Calculated properties

Zr2Ta3 (R-3m) by EAM (force field) → unit cell volume (hexagonal axes, Z = 3) 297.3 Å³, volume per atom 19.82 Å³
AgSb₃ (P4/mmm) by HSEsol+SOC → unit cell volume (4 atoms) 96.69 Å³
O₃PbSn (R-3) by HSE06+D3 → volume of the conventional unit cell (hexagonal axes) 483.9 Å³, number of atoms in the cell 30, volume per atom 16.13 Å³
BeCu2SnSeS3 (P1) by DFT-PBEsol → volume of the unit cell 149.6 Å³, number of formula units Z 1
AuIn (Cmmm) by DFT-PBE → unit cell volume 86.89 Å³, number of formula units Z 2
NaV2TiF11 (C2/m) by PBE+U → volume of the unit cell (Z = 2) 401.7 Å³
Fr₂H₄Pd (I4/mmm) by DFT-PBEsol → volume of the unit cell (14 atoms) 346.0 Å³
AlCs₂I₆Li (Fm-3m) by r²SCAN+rVV10 → unit cell volume (Z = 4) 1519 Å³, volume per atom 37.97 Å³
Y5ZrAg4 (P4/mmm) by DFT-r2SCAN → unit cell volume 246.6 Å³, number of atoms in the cell 10
Rb2MgTe4 (I-42d) by r²SCAN+rVV10 → unit cell volume 1184 Å³, number of atoms in the cell 28, volume per atom 42.28 Å³
AcAl₃B₄O₁₂ (R32) by DFT-r2SCAN → unit cell volume (hexagonal axes) 571.8 Å³, number of formula units Z 3, volume per atom 9.530 Å³
O₈SiSnZn₄ (P2/m) by rigid-ion Morse (force field) → volume of the unit cell 140.9 Å³, number of formula units Z 1, volume per atom 10.06 Å³
Ga₃HfIr₃Mg₃Ti₂ (Imm2) by DFT-HSE06 → volume of the conventional unit cell 366.9 Å³, number of formula units Z 2
AgAuSb₂Sr₂ (P-6m2) by r²SCAN+rVV10 → cell volume 167.1 Å³, number of atoms in the cell 6, volume per atom 27.85 Å³
Ca₂GeS₄ (P2₁) by DFT-r2SCAN → unit-cell volume (Z = 2) 323.3 Å³
AlLuMgO₄ (Imma) by DFT-HSE06 → conventional cell volume (Z = 4) 323.2 Å³